Simulation summary

crystal	space group	functional	conventional cell volume (hexagonal axes) [Å³]	number of atoms in the cell
Mg5Bi	R32	MACE-MPA-0 (machine-learned potential)	437.5	18